DFT results

According to r²SCAN, the Ho-Fe-Al compound HoFe4Al8 [I4/mmm] has an imaginary part of the interband dielectric function at 3 eV of 15 and an imaginary part of the interband dielectric function at 5 eV of 12.